DFT results

formula & symmetry & system & functional & remark & result & experiment \\
\hline
Ga$_2$Te$_5$ & C2/m, No. 12 & - & PBEsol & - & cell volume per atom 29 Å^3/atom & - \\
AuK$_2$CsO & P4/mmm, No. 123 & - & r²SCAN+rVV10 & - & electronic density of states N(E$_F$) with SO coupling 0.06 per eV per atom & - \\
La2Cu2O2TeS & P4mm & S vacancy & r²SCAN with HSE06 band edges & further charges may be stable & (0/-2) charge transition level above the VBM 1.70 eV; (0/-2) charge transition level below the CBM 0.60 eV & - \\
ZnEu$_2$Si$_2$O$_7$ & P-42$_1$m, No. 113 & - & r2SCAN & - & Bader volume averaged over Eu sites 18.8 Å³; Bader volume averaged over Zn sites 10.5 Å³; Bader volume averaged over Si sites 2.9 Å³; Bader volume averaged over O sites 15.8 Å³ & - \\
double perovskite BiLaSr$_2$O$_6$ & - & electron transport & r²SCAN+SOC & - & peak thermoelectric power factor per relaxation time at room temperature for a thermopower magnitude of 100 μV/K or more 5.5 ×10¹⁰ W/(m K² s) & - \\
Ag2GeS3 & Cmc21 & - & r2SCAN & - & ΔE$_f$ -0.3 eV atom⁻¹ & formation enthalpy = -198 kJ/mol (298 K, EMF) \\
Pd$_5$NiMg$_6$ & Cmmm, No. 65 & - & r2SCAN & - & unscreened Drude ħω_p 6.47 eV; minimum unscreened plasma energy over polarizations 5.79 eV; energy of the lowest plasmon mode 12.76 eV; plasmonic quality factor −ε$_1$/ε$_2$ at 633 nm 0.84; opaque-surface solar absorptance α$_{sol}$ 28 %; light transmittance τ$_v$ of a 10 nm layer 36 % & - \\
anatase (TiO$_2$) & - & F$_{i}$ & HSE06 & - & (+3/+2) charge transition level above the VBM 0.32 eV; (+3/+2) charge transition level below the CBM 3.35 eV; (+2/+1) charge transition level above the VBM 0.94 eV; (+2/+1) charge transition level below the CBM 2.73 eV; (+1/-1) charge transition level above the VBM 2.43 eV; (+1/-1) charge transition level below the CBM 1.24 eV & - \\
PdLiKCl$_6$(11-20) surface & P312, No. 149 & 6.3 Å thick layer & rSCAN & - & surface electron affinity χ 5.4 eV & - \\
CaSrTeSe & R3m, No. 160 & electron transport & r²SCAN+SOC & - & largest ratio of power factor to scattering time at room temperature 10 ×10¹⁰ W/(m K² s); largest ratio of power factor to scattering time at 600 K 29 ×10¹⁰ W/(m K² s); largest ratio of power factor to scattering time at 900 K 52 ×10¹⁰ W/(m K² s) & - \\
SrBPO$_5$ & P3$_1$21, No. 152 & - & r2SCAN & - & constant-volume specific heat capacity at 298 K 0.579 J g⁻¹ K⁻¹ & - \\
Cu$_2$Sn$_3$Al & Fmm2, No. 42 & - & LDA & - & lowest zone-center optical phonon frequency (negative if imaginary) 66.92 cm^-1 & - \\